Crystal, Space group, Theory, Result
Na14LiBa14N6, Fm-3m, DFT (r2SCAN), energy above hull 0.0 meV/atom; cohesive energy 2.45 eV/atom; states at Fermi level 0.53 per eV per atom; unenhanced Sommerfeld coefficient 43.4 mJ/(mol K²); density 2.70 g/cm³
TiFeGa2, P4/mmm, DFT (r2SCAN), energy above hull 15 meV/atom; cohesive energy 4.12 eV/atom; states at Fermi level 0.27 per eV per atom; unenhanced Sommerfeld coefficient 2.60 mJ/(mol K²); density 7.04 g/cm³
Cs4OsH6, Im-3m, r2SCAN+rVV10, energy above hull 146 meV/atom; cohesive energy 2.50 eV/atom; states at Fermi level 0.35 per eV per atom; unenhanced Sommerfeld coefficient 9.1 mJ/(mol K²); density 3.92 g/cm³; formation energy with spin-orbit coupling -0.169 eV/atom
Mn2La2Si2N, "C2/m, No. 12", DFT (r2SCAN), energy above hull 35 meV/atom; cohesive energy 4.92 eV/atom; states at Fermi level 0.28 per eV per atom; unenhanced Sommerfeld coefficient 4.62 mJ/(mol K²); density 5.79 g/cm³
IrNi15Fe4, "P4/mmm, No. 123", DFT (r2SCAN), energy above hull 16 meV/atom; cohesive energy 4.87 eV/atom; states at Fermi level 0.77 per eV per atom; unenhanced Sommerfeld coefficient 36.2 mJ/(mol K²); density 9.77 g/cm³; formation energy with spin-orbit coupling -0.092 eV/atom
LiAu3Sn4, P63mc, DFT (r2SCAN), energy above hull 0.0 meV/atom; cohesive energy 3.36 eV/atom; states at Fermi level 0.27 per eV per atom; unenhanced Sommerfeld coefficient 5.20 mJ/(mol K²); density 9.71 g/cm³; formation energy with spin-orbit coupling -0.267 eV/atom
Co2YP2, "I4/mmm, No. 139", DFT (r2SCAN), energy above hull 0.0 meV/atom; cohesive energy 5.10 eV/atom; states at Fermi level 0.40 per eV per atom; unenhanced Sommerfeld coefficient 4.65 mJ/(mol K²); density 6.50 g/cm³
YMg7Zn5, Imm2, DFT (r2SCAN), energy above hull 11 meV/atom; cohesive energy 1.96 eV/atom; states at Fermi level 0.28 per eV per atom; unenhanced Sommerfeld coefficient 8.5 mJ/(mol K²); density 3.95 g/cm³
Rh4Lu5Ge10, "P4/mbm, No. 127", DFT (r2SCAN), energy above hull 0.0 meV/atom; cohesive energy 5.11 eV/atom; states at Fermi level 0.34 per eV per atom; unenhanced Sommerfeld coefficient 15.4 mJ/(mol K²); density 9.57 g/cm³
Ge3Te4, "R-3m, No. 166", r2SCAN+rVV10, energy above hull 29 meV/atom; cohesive energy 3.20 eV/atom; states at Fermi level 0.61 per eV per atom; unenhanced Sommerfeld coefficient 10.15 mJ/(mol K²); density 6.34 g/cm³; formation energy with spin-orbit coupling -0.030 eV/atom
Al3Zn2Hf3, "Cmcm, No. 63", DFT (r2SCAN), energy above hull 53 meV/atom; cohesive energy 4.49 eV/atom; states at Fermi level 0.36 per eV per atom; unenhanced Sommerfeld coefficient 6.80 mJ/(mol K²); density 8.87 g/cm³; formation energy with spin-orbit coupling -0.394 eV/atom
Na4UZr3Te8, R-3m, r2SCAN+rVV10, energy above hull 27 meV/atom; cohesive energy 4.13 eV/atom; states at Fermi level 0.43 per eV per atom; unenhanced Sommerfeld coefficient 16.2 mJ/(mol K²); density 5.87 g/cm³
In4Pd15Y, "P4/mmm, No. 123", DFT (r2SCAN), energy above hull 25 meV/atom; cohesive energy 4.31 eV/atom; states at Fermi level 0.69 per eV per atom; unenhanced Sommerfeld coefficient 32.2 mJ/(mol K²); density 10.97 g/cm³
RhNb, "P2/m, No. 10", DFT (r2SCAN), energy above hull 18 meV/atom; cohesive energy 6.37 eV/atom; states at Fermi level 0.97 per eV per atom; unenhanced Sommerfeld coefficient 4.60 mJ/(mol K²); density 10.37 g/cm³
Fe2TaB2, "I4/mmm, No. 139", DFT (r2SCAN), energy above hull 55 meV/atom; cohesive energy 6.38 eV/atom; states at Fermi level 0.44 per eV per atom; unenhanced Sommerfeld coefficient 5.15 mJ/(mol K²); density 10.46 g/cm³; formation energy with spin-orbit coupling -0.443 eV/atom
PtPd4Mo, "P2/m, No. 10", DFT (r2SCAN), energy above hull 65 meV/atom; cohesive energy 4.72 eV/atom; states at Fermi level 0.87 per eV per atom; unenhanced Sommerfeld coefficient 12.30 mJ/(mol K²); density 13.24 g/cm³; formation energy with spin-orbit coupling -0.099 eV/atom
Al4Ag6Sr, "P-6m2, No. 187", DFT (r2SCAN), energy above hull 60 meV/atom; cohesive energy 3.17 eV/atom; states at Fermi level 0.37 per eV per atom; unenhanced Sommerfeld coefficient 9.6 mJ/(mol K²); density 6.68 g/cm³
Al2ZnPdSc4, "R-3m, No. 166", DFT (r2SCAN), energy above hull 35 meV/atom; cohesive energy 4.16 eV/atom; states at Fermi level 0.47 per eV per atom; unenhanced Sommerfeld coefficient 8.88 mJ/(mol K²); density 4.45 g/cm³
CuCeKTe4, "P4/nmm, No. 129", r2SCAN+rVV10, energy above hull 0.0 meV/atom; cohesive energy 3.77 eV/atom; states at Fermi level 0.33 per eV per atom; unenhanced Sommerfeld coefficient 5.46 mJ/(mol K²); density 6.05 g/cm³
MgCrRh2, P4/mmm, DFT (r2SCAN), energy above hull 3 meV/atom; cohesive energy 4.35 eV/atom; states at Fermi level 0.57 per eV per atom; unenhanced Sommerfeld coefficient 5.40 mJ/(mol K²); density 8.25 g/cm³
Cu4ScY5, "P4/mmm, No. 123", DFT (r2SCAN), energy above hull 43 meV/atom; cohesive energy 4.18 eV/atom; states at Fermi level 0.64 per eV per atom; unenhanced Sommerfeld coefficient 15.1 mJ/(mol K²); density 5.47 g/cm³
WTa2Te2Se4, "P3m1, No. 156", r2SCAN+rVV10, energy above hull 22 meV/atom; cohesive energy 5.19 eV/atom; states at Fermi level 0.34 per eV per atom; unenhanced Sommerfeld coefficient 7.29 mJ/(mol K²); density 8.54 g/cm³; formation energy with spin-orbit coupling -0.632 eV/atom
RhV7, "I4/mmm, No. 139", DFT (r2SCAN), energy above hull 0.0 meV/atom; cohesive energy 4.98 eV/atom; states at Fermi level 0.83 per eV per atom; unenhanced Sommerfeld coefficient 15.60 mJ/(mol K²); density 7.25 g/cm³
Zr4PdAl, I422, DFT (r2SCAN), energy above hull 37 meV/atom; cohesive energy 5.49 eV/atom; states at Fermi level 1.05 per eV per atom; unenhanced Sommerfeld coefficient 14.82 mJ/(mol K²); density 6.73 g/cm³
LaSrN2, "C2/m, No. 12", DFT (r2SCAN), energy above hull 43 meV/atom; cohesive energy 4.89 eV/atom; states at Fermi level 0.20 per eV per atom; unenhanced Sommerfeld coefficient 1.88 mJ/(mol K²); density 5.32 g/cm³
Sc5Y4, "Fmmm, No. 69", DFT (r2SCAN), energy above hull 101 meV/atom; cohesive energy 3.97 eV/atom; states at Fermi level 1.28 per eV per atom; unenhanced Sommerfeld coefficient 27.18 mJ/(mol K²); density 3.71 g/cm³
La3Mg2Au3Tl, Amm2, DFT (r2SCAN), energy above hull 0.0 meV/atom; cohesive energy 3.80 eV/atom; states at Fermi level 0.69 per eV per atom; unenhanced Sommerfeld coefficient 14.67 mJ/(mol K²); density 9.10 g/cm³; formation energy with spin-orbit coupling -0.769 eV/atom
Y3Cu2Au4, C2/m, DFT (r2SCAN), energy above hull 56 meV/atom; cohesive energy 4.45 eV/atom; states at Fermi level 0.55 per eV per atom; unenhanced Sommerfeld coefficient 11.79 mJ/(mol K²); density 10.61 g/cm³; formation energy with spin-orbit coupling -0.713 eV/atom
PtZr4C2, "Cmcm, No. 63", DFT (r2SCAN), energy above hull 30 meV/atom; cohesive energy 7.19 eV/atom; states at Fermi level 0.43 per eV per atom; unenhanced Sommerfeld coefficient 7.07 mJ/(mol K²); density 8.41 g/cm³; formation energy with spin-orbit coupling -0.948 eV/atom
ZnCu2Pd, "I-4m2, No. 119", DFT (r2SCAN), energy above hull 49 meV/atom; cohesive energy 3.59 eV/atom; states at Fermi level 0.25 per eV per atom; unenhanced Sommerfeld coefficient 2.32 mJ/(mol K²); density 9.70 g/cm³
CoMnZrP2, "I-4m2, No. 119", DFT (r2SCAN), energy above hull 168 meV/atom; cohesive energy 4.92 eV/atom; states at Fermi level 0.48 per eV per atom; unenhanced Sommerfeld coefficient 5.65 mJ/(mol K²); density 6.94 g/cm³
AgRu3Sc4, "R-3m, No. 166", DFT (r2SCAN), energy above hull 17 meV/atom; cohesive energy 5.28 eV/atom; states at Fermi level 0.41 per eV per atom; unenhanced Sommerfeld coefficient 7.68 mJ/(mol K²); density 7.22 g/cm³